{"formula": "H₈NC₃Cl", "sg": "P2₁/c", "case": "ε_[010] = -1.2%, uniaxial", "xc": "DFT (r2SCAN)", "longest distance from H to its first shell of neighbours [Å]": 1.096}